First-principles data

Q: What does r²SCAN+rVV10 shifted to the HSE06 gap give for Rb2Gd2TeS3 (P3m1)?
A: The static index of refraction (electronic only) is 2.32, the ε_inf is 5.38, the n at 589 nm is 2.56, the long-wavelength refractive-index anisotropy is 0.133, the Δn at 589 nm is 0.288 and the photon energy hν at the 1 per micron onset of direct absorption is 2.44 eV.